Calculated properties

At the DFT-r2SCAN level, HfZrTiPd$_4$P$_4$ (Pm, no. 6) shows a states at Fermi level with spin-orbit coupling of 0.11 per eV per atom. According to DFT-r2SCAN, MgZn$_2$Ga$_6$ (C2/c, no. 15) has a states at the Fermi level per eV per atom of its element (Zn 3d) of 0.011, a states at the Fermi level per eV per atom of its element (Ga 4s) of 0.054 and a states at the Fermi level per eV per atom of its element (Ga 4p) of 0.29. At the DFT-r2SCAN level, hexagonal ZrO (P-62m) shows a field gradient Vzz (O) of -1.28 ×10²¹ V/m², a field gradient's asymmetry (O) of 0.07, a quadrupole coupling size (O) of 0.790 MHz and a highest NQR line (O) of 0.237 MHz. According to DFT-HSE06, Hf4Nb4NiPd3 (I4mm) has a density of states within about 0.4 eV of the Fermi level of 0.615 states/eV per atom.